formula & space group & method & result \\
\hline
Ba1 Ge4 Pd2 Si2 Sr1 & Amm2, No. 38 & DFT (r2SCAN) & unit cell volume (20 atoms) 409.8 Å³ \\
BaInGeH & P3m1 & r2SCAN+rVV10 & volume of the unit cell (Z = 1) 93.92 Å³; volume per atom 23.48 Å³ \\
kesterite Ag2ZnGeS4 & I-4 & DFT (r2SCAN) & volume of the conventional unit cell 343.5 Å³; number of formula units Z 2; volume per atom 21.47 Å³ \\
Cu3 O4 Ta1 & C2/c, No. 15 & DFT (r2SCAN) & unit cell volume 411.8 Å³; number of atoms in the cell 32 \\
S3 Se1 Te1 Zn5 & Imm2, No. 44 & DFT (PBE) & cell volume 451.5 Å³; number of atoms in the cell 20 \\
Ag4 Al4 Cd1 In3 Sc4 & Immm, No. 71 & PET-MAD-S 1.6 (machine-learned potential) & cell volume V 618.8 Å³; number of formula units Z 2 \\
Al1 Mo1 Si1 & P3$_{2}$12, No. 153 & DFT (r2SCAN) & volume of the unit cell 127.4 Å³; number of atoms in the cell 9 \\
Ge2 Mn3 Si1 Ti3 & P$\bar{6}$2m, No. 189 & DFT (r2SCAN) & unit cell volume 133.6 Å³; number of atoms in the cell 9 \\
In1 N3 Sc1 Y1 & P3m1, No. 156 & DFT (LDA) & conventional cell volume 73.95 Å³; number of atoms in the cell 6 \\
Ba2SrMg2As4 & C2/m & GAM & unit cell volume 541.7 Å³; number of formula units Z 2 \\
Cl2 P2 Sc1 Ta1 & R$\bar{3}$m, No. 166 & PET-OMat-S (machine-learned potential) & conventional cell volume (hexagonal axes) 341.1 Å³; number of formula units Z 3 \\
Ca1 Ge1 Li2 & Fm$\bar{3}$m, No. 225 & DFT (r2SCAN) & volume of the conventional unit cell (16 atoms) 286.1 Å³ \\